crystal; space group; system; method; result
tetragonal HoBi2O4Cl; P4/mmm; -; r2SCAN; static dielectric constant ε0 23.7
orthorhombic AgAu3Zn2; Cmmm; -; r2SCAN; "interband part of Im ε(ω) at a photon energy of 0.5 eV 79; interband part of Im ε(ω) at a photon energy of 0.75 eV 66; interband part of Im ε(ω) at a photon energy of 1 eV 26; interband part of Im ε(ω) at a photon energy of 1.25 eV 13; interband part of Im ε(ω) at a photon energy of 1.5 eV 7.9; interband part of Im ε(ω) at a photon energy of 2 eV 6.4"
rhombohedral Li6UO6; R-3m; -; r2SCAN; "strongest infrared line wavenumber 482 1/cm; infrared intensity IIR of the strongest IR-active phonon 3093 km/mol; total IR intensity 7620 km/mol; largest ωLO among the polar modes 737 1/cm"
monoclinic Ba2SrPbSe4; P2/m; neutral Pb-on-Se antisite (next to 3 Ba, 2 Pb and 1 Sr), calculated in a cell of 32 atoms; HSE06; "calculated largest gap near EF 0.576 eV; calculated ε(lowest unoccupied) − ε(highest occupied) 0.576 eV; total spin magnetic moment of the cell 2 μB; largest single-site spin moment (m_max) 0.702 μB"